{"compound": "Ba2F5", "space_group": "#72", "method": "r2SCAN", "total magnetic moment [μB per formula unit]": 1.00}
{"compound": "Ir3Co5", "space_group": "#119", "method": "SOGGA", "remark": "another spin order may be lower", "total magnetic moment [μB per formula unit]": 8.18}
{"compound": "W3VSi5", "space_group": "#44", "method": "PBEsol", "remark": "another spin order may be lower", "total magnetic moment [μB per formula unit]": 0.94}
{"compound": "Sr3GaP3", "space_group": "#64", "method": "r²SCAN+rVV10", "total magnetic moment [μB per formula unit]": 0.00}
{"compound": "BaYb2NiO5", "space_group": "#71", "method": "r²SCAN+U", "total magnetic moment [μB per formula unit]": 0.00}
{"compound": "Cu12VAs3S16", "space_group": "#161", "method": "r2SCAN", "total magnetic moment [μB per formula unit]": 0.00}
{"compound": "CoZr4N5", "space_group": "I4/m", "method": "PBEsol", "remark": "not the ground state", "total magnetic moment [μB per formula unit]": 2.47}
{"compound": "BaV3Rh5", "space_group": "#12", "method": "r2SCAN", "total magnetic moment [μB per formula unit]": 0.00}